Calculated properties

K₂S₃(110)/SnO₂(100) by r2SCAN+rVV10 with HSE06 band edges → VBO (K₂S₃ − SnO₂) 2.59 eV, CBO (K₂S₃ − SnO₂) 2.11 eV
NaF(100)/SiC(110) [F4̄3m] by r2SCAN+rVV10 with HSE06 band edges → VBO (NaF − SiC) -3.88 eV, CBO (NaF − SiC) 2.74 eV
P-4m2 InGaAs2(100) [zincblende (110)] on F-43m ZnSe(110) by r2SCAN+rVV10 with dielectric-dependent hybrid r2SCAN band edges (remark: not checked against measurements) → VBO (InGaAs₂ − ZnSe) 1.28 eV, CBO (InGaAs₂ − ZnSe) -0.88 eV
Pnma LaYO3(110) on R-3m Ba3Nb2O8(0001) by r2SCAN+rVV10 with HSE06 band edges → VBO (LaYO₃ − Ba₃Nb₂O₈) 1.76 eV, CBO (LaYO₃ − Ba₃Nb₂O₈) 1.93 eV
SrSe(100)/SiC(110) [F4̄3m], coincidence cell 2 by r2SCAN+rVV10 with HSE06 band edges → VBO (SrSe − SiC) -0.419 eV, CBO (SrSe − SiC) 0.297 eV
F-43m ScPtSb(110) on I-42m Zr3GeO8(101) by r2SCAN+rVV10 with HSE06 band edges → VBO (ScPtSb − Zr₃GeO₈) 4.00 eV, CBO (ScPtSb − Zr₃GeO₈) -0.935 eV
NaCl(100)/AgLaOS(102) by r2SCAN+rVV10 with HSE06 band edges → VBO (NaCl − AgLaOS) -2.87 eV, CBO (NaCl − AgLaOS) 1.43 eV
Pmc21 AlInN2(110) [wurtzite (10-10)] on Pnma Cs2S(101) by r2SCAN+rVV10 with HSE06 band edges → VBO (AlInN₂ − Cs₂S) -1.19 eV, CBO (AlInN₂ − Cs₂S) -1.89 eV
BaSe₃(100)/SiC(110) [F4̄3m] by r2SCAN+rVV10 with HSE06 band edges → VBO (BaSe₃ − SiC) 1.08 eV, CBO (BaSe₃ − SiC) 0.713 eV
R-3m CaCN2(01-12) on P42/n Ag4SiO4(111) by r2SCAN+rVV10 with HSE06 band edges → VBO (CaCN₂ − Ag₄SiO₄) 0.620 eV, CBO (CaCN₂ − Ag₄SiO₄) 3.68 eV
monoclinic HfZrO₄(001) [ferroelectric hafnia (100)]/SrZn₂As₂(0001) by r2SCAN+rVV10 with HSE06 band edges → VBO (HfZrO₄ − SrZn₂As₂) -4.82 eV, CBO (HfZrO₄ − SrZn₂As₂) -0.18 eV
Ba₄Sb₂O(001)/Na₂PtO₂(011) by r2SCAN+rVV10 with HSE06 band edges → VBO (Ba₄Sb₂O − Na₂PtO₂) 1.66 eV, CBO (Ba₄Sb₂O − Na₂PtO₂) -0.572 eV